[r²SCAN] Zr2N2O (space group C2/m), +2% biaxial strain in the (100) plane: mean in-plane normal stress in the tension-positive convention = 6.322 GPa